Calculated properties

KGe2N3 [Cmc21] | r2SCAN | magnetic moment 0.00 μB/formula unit
KSbO2 [C2/c] | r2SCAN | magnetic moment 0.00 μB/formula unit
MnNb2O6 [C2/m] | r2SCAN (remark: other calculations of this phase find no net moment) | magnetic moment 5.00 μB/formula unit
Mn(BF4)F [Cmc2_1] | r2SCAN+U | magnetic moment 0.00 μB/formula unit
UW4C4 [I4/m] | PBE | magnetic moment 1.10 μB/formula unit
La3ScSn2 [Immm] | r2SCAN | magnetic moment 2.24 μB/formula unit
V3NbCo2 [P4/mmm] | SCAN+rVV10 (remark: another spin order may be lower) | magnetic moment 3.28 μB/formula unit
Zr5Ga4 [P63/mcm] | r2SCAN | magnetic moment 0.00 μB/formula unit
RaUO4 [P-1] | r2SCAN+rVV10 | magnetic moment 0.00 μB/formula unit
Cs2MoOBr5 [I4mm] | r2SCAN (remark: another spin order may be lower) | magnetic moment 1.00 μB/formula unit
BiInCr2O6 [R3] | PBE+U (remark: another spin order may be lower) | magnetic moment 6.0 μB/formula unit
Ti7InH2 [P-6m2] | PBEsol | magnetic moment 0.00 μB/formula unit
RbCN3H4 [Pnma] | r2SCAN+rVV10 | magnetic moment 0.00 μB/formula unit
RuF2Br2 [Cmmm] | optB88-vdW (remark: not the ground state) | magnetic moment 1.93 μB/formula unit
Nd2Ti2O5Se2 [I4/mmm] | r2SCAN (remark: 4f moments left out) | magnetic moment 0.00 μB/formula unit
H30Si14C6O25 [R-3] | r2SCAN+rVV10 | magnetic moment 0.00 μB/formula unit
tetragonal molybdenum monoboride | r2SCAN | magnetic moment 0.00 μB/formula unit
Y4NiMn3O12 [P-1] | r2SCAN+U | magnetic moment 13.0 μB/formula unit
CaCr2As2 [I4/mmm] | r2SCAN | magnetic moment 0.00 μB/formula unit
KUF6 [R-3] | EV93 (remark: another spin order may be lower) | magnetic moment 1.00 μB/formula unit
K3SbSe4 [R3c] | r2SCAN+rVV10 | magnetic moment 0.00 μB/formula unit
NiAl3 (nickel trialuminide) [Fm-3m] | r2SCAN | magnetic moment 0.00 μB/formula unit
MnCo2B4 [Immm] | LDA (remark: other calculations of this phase find no net moment) | magnetic moment 1.42 μB/formula unit
EuCu5 [P6/mmm] | r2SCAN | magnetic moment 7.24 μB/formula unit
Y2MoRu3 [R-3m] | r2SCAN (remark: the magnetic order is undecided) | magnetic moment 0.76 μB/formula unit
Sc2Co3Rh [P6_3/mmc] | r2SCAN | magnetic moment 0.00 μB/formula unit
Zr3TaO3NS4 [P2_1] | r2SCANh | magnetic moment 0.00 μB/formula unit
TaPt [Pmma] | r2SCAN | magnetic moment 0.00 μB/formula unit
Sr2HgTeO6 [P21/c] | r2SCAN | magnetic moment 0.00 μB/formula unit
Ba2Co3P4 [Ibam] | PBE | magnetic moment 0.00 μB/formula unit
VTa2NbS8 [Pmmm] | r2SCAN (remark: another spin order may be lower) | magnetic moment 2.02 μB/formula unit
V2SiSe4 [Pnma] | r2SCAN | magnetic moment 0.00 μB/formula unit